monoclinic Cu2MoO5 (No. 12)
functional: HSE06 (on a learned potential's structures, which DFT didn't relax again where its forces were small, with any size correction from that potential's own relaxations, and in HSE06's lattice)
Em(V_Cu) along the lowest-barrier path (HSE06): 0.97 eV